{"formula": "BaCaCl8", "sg": "C2/m, No. 12", "xc": "r2SCAN+rVV10", "cell volume (20 atoms) [Å³]": 584.0}
{"formula": "WSSe", "sg": "Imm2", "xc": "PBE+D3(BJ)", "cell volume [Å³]": 448.0, "number of atoms in the cell": 24}
{"formula": "Y2GaAu", "sg": "Amm2, No. 38", "xc": "hybrid DFT (HSE06)", "cell volume [Å³]": 191.8, "number of formula units Z": 2}
{"formula": "scheelite-type SrMoO4", "sg": "I4_1/a, No. 88", "xc": "PET-MAD (a learned potential that was trained on r2SCAN), at its own relaxed structure and not DFT's", "cell volume [Å³]": 350.4, "number of atoms in the cell": 24}
{"formula": "BaVPO6", "sg": "P312, No. 149", "xc": "DFT (PBEsol)", "cell volume (9 atoms) [Å³]": 114.7}
{"formula": "Hf2TiRu3Fe3Ge3", "sg": "Imm2, No. 44", "xc": "DFT (PBEsol)", "cell volume (24 atoms) [Å³]": 325.0}
{"formula": "PtNi3Cu2Al4", "sg": "P3m1", "xc": "EAM (force field)", "cell volume (10 atoms) [Å³]": 148.2, "volume per atom [Å³]": 14.82}
{"formula": "Rb2KOsO4", "sg": "I4/mmm, No. 139", "xc": "DFT (r2SCAN)", "cell volume [Å³]": 309.0, "number of atoms in the cell": 16}
{"formula": "YSeF", "sg": "P-6m2, No. 187", "xc": "DFT (r2SCAN)", "cell volume [Å³]": 54.78, "number of atoms in the cell": 3, "volume per atom [Å³]": 18.26}
{"formula": "TiTaW6", "sg": "Amm2, No. 38", "xc": "DFT (PBEsol)", "cell volume (Z = 2) [Å³]": 252.7, "volume per atom [Å³]": 15.79}
{"formula": "Li7O2", "sg": "P-3m1, No. 164", "xc": "DFT (r2SCAN)", "cell volume (Z = 1) [Å³]": 127.6}
{"formula": "Si5GeN8", "sg": "Cc, No. 9", "xc": "DFT (PBEsol)", "cell volume (56 atoms) [Å³]": 605.4}